Computed values

Task: estimate the r²SCAN result for Sb2AsS2 (C2/m).
Answer: calculated Kane energy at the minimum direct band gap 0.32 eV